DFT results

orthorhombic Cu6 Sn5 Y3 (Immm, orthorhombic) by r²SCAN -> magnetic moment 0.0 μ_B/atom
delafossite AgNiO2 (R-3m, rhombohedral) by r2SCAN+U -> magnetic moment 0.2 μ_B/atom
hexagonal Au1 Ga1 O2 (P63/mmc, hexagonal) by r²SCAN -> magnetic moment 0.0 μ_B/atom
triclinic Gd2 O14 S2 Te2 Zn1 (P-1, triclinic) by r²SCAN -> magnetic moment 0.7 μ_B/atom
orthorhombic Ba1 In1 Mg1 (Imm2, orthorhombic) by r²SCAN -> magnetic moment 0.1 μ_B/atom
hexagonal Cr1 Mo1 N2 (P63/mmc, hexagonal) by r²SCAN -> magnetic moment 0.0 μ_B/atom
triclinic Au2 O3 S1 Se3 (P1, triclinic) by r2SCAN+rVV10 -> magnetic moment 0.0 μ_B/atom
hexagonal Bi3 Cu1 La5 (P63/mcm, hexagonal) by r2SCAN+rVV10 -> magnetic moment 0.3 μ_B/atom
tetragonal Ge3 Na1 Sr4 (I4/mcm, tetragonal) by r²SCAN (remark: the magnetic order is undecided) -> magnetic moment 0.0 μ_B/atom
monoclinic K1 Sb1 (P21/c, monoclinic) by LAK -> magnetic moment 0.0 μ_B/atom
orthorhombic Gd3 O7 V1 (C2221, orthorhombic) by r²SCAN -> magnetic moment 0.0 μ_B/atom
In3Cr2Br9 (P3m1) by r2SCAN+U+rVV10 -> magnetic moment 0.2 μ_B/atom
monoclinic Al1 Ca2 Mo1 O5 (Cc, monoclinic) by r2SCAN+U -> magnetic moment 0.0 μ_B/atom
monoclinic Ge2 Li1 Se4 Y1 (Cm, monoclinic) by r²SCAN -> magnetic moment 0.0 μ_B/atom
tetragonal Co1 In1 Pd2 (P4/mmm, tetragonal) by r²SCAN -> magnetic moment 0.5 μ_B/atom
AlTi2O5 (Cmcm) by r2SCAN+U -> magnetic moment 0.1 μ_B/atom